Calculations on orthorhombic TaSbO4 (space group #63) with GGA-PBE yield a cell volume V of 343.0 Å³ and a number of atoms in the cell of 24.

With N12, we obtain for In4NP2Bi (space group Pmm2) a cell volume V of 200.5 Å³ and a number of formula units Z of 1.

With optB88-vdW, we obtain for tetragonal VRhZn (space group #129) a cell volume V (Z = 2) of 82.49 Å³.

Calculations on tetragonal Ni5AlSe2 (space group #139) with r²SCAN+rVV10 yield a cell volume V of 229.6 Å³, a number of atoms in the cell of 16 and a volume per atom of 14.35 Å³.

Calculations on trigonal MgLaCu2P2 (space group #164) with PET-OMat-S (machine-learned potential) yield a cell volume V (Z = 1) of 104.6 Å³ and a volume per atom of 17.43 Å³.

With r²SCAN, we obtain for MgSiO3 (space group I41/a) a cell volume V of 1515 Å³ and a number of atoms in the cell of 160.

With vdW-DF2, we obtain for orthorhombic Re2O7 (dirhenium heptoxide) (space group #19) a cell volume V of 1123 Å³ and a number of formula units Z of 8.

With optB88-vdW, we obtain for BaMg2P2 (space group P-3m1) (remark: doubtful: the cell isn't fully relaxed) a cell volume V of 125.8 Å³ and a number of atoms in the cell of 5.

Calculations on rhombohedral K4ZnP2 (space group #166) with r²SCAN yield a cell volume V (hexagonal axes, 21 atoms) of 717.1 Å³.

With r²SCAN, we obtain for Y3Ni2B2N3 (space group I4/mmm) a cell volume V of 240.4 Å³, a number of formula units Z of 2 and a volume per atom of 12.02 Å³.

Calculations on rhombohedral PbCdSeTe (space group #160) with PET-OMat-S (machine-learned potential) yield a cell volume V (hexagonal axes, 12 atoms) of 351.8 Å³ and a volume per atom of 29.32 Å³.

With r²SCAN, we obtain for tetragonal Sc4FeOsTl2 (space group #123) a cell volume V of 157.5 Å³, a number of atoms in the cell of 8 and a volume per atom of 19.69 Å³.

Calculations on cubic Pb7SnTe8 (space group #225) with SOGGA yield a cell volume V (Z = 4) of 2086 Å³.

With r²SCAN, we obtain for monoclinic MoPt2S4Te2 (space group #12) a cell volume V (Z = 2) of 421.9 Å³ and a volume per atom of 23.44 Å³.

Calculations on rhombohedral Hf3S2SeTe3 (space group #146) with r²SCAN+D3(BJ) yield a cell volume V (hexagonal axes) of 731.3 Å³ and a number of formula units Z of 3.

With r²SCAN, we obtain for trigonal Ti10GeSb6 (space group #162) a cell volume V of 311.8 Å³, a number of atoms in the cell of 17 and a volume per atom of 18.34 Å³.

With r²SCAN+U+rVV10, we obtain for CsSrVI6 (space group C2) a cell volume V (Z = 2) of 871.7 Å³.

Calculations on PdAlPb (space group F-43m) with GGA-PBEsol yield a cell volume V (Z = 4) of 249.6 Å³.

With PET-MAD-S 1.6 (machine-learned potential), we obtain for tetragonal FrNaSe (space group #129) a cell volume V of 207.5 Å³ and a number of formula units Z of 2.

Calculations on cubic HfPt7 (space group #225) with GGA-PBEsol yield a cell volume V of 494.5 Å³ and a number of formula units Z of 4.

With GGA-PBEsol, we obtain for tetragonal LaInO (space group #129) a cell volume V (Z = 2) of 138.0 Å³.

Calculations on tetragonal BaNi2GeSi (space group #107) with PET-OMat-S (machine-learned potential) yield a cell volume V (Z = 2) of 200.0 Å³.

Calculations on wurtzite MgSe (space group P63mc) with PW91 yield a cell volume V of 110.1 Å³, a number of formula units Z of 2 and a volume per atom of 27.52 Å³.

With GGA-PBE, we obtain for tetragonal Zr4PdAl (space group #97) a cell volume V (12 atoms) of 247.0 Å³.